- Ag₂AsO₄ (space group Fddd): DFT-r2SCAN field gradient Vzz (O) 11.2 ×10²¹ V/m², field gradient's asymmetry (O) 0.73, quadrupole coupling size (O) 6.94 MHz, highest NQR line (O) 1.92 MHz
- potassium lead cadmium fluoride (K₃PbCd₂F₉) (space group P3̄m1): DFT-r2SCAN field gradient Vzz (Pb) -15.5 ×10²¹ V/m², field gradient's asymmetry (Pb) 0.00, field gradient Vzz (Cd) 1.62 ×10²¹ V/m², field gradient's asymmetry (Cd) 0.00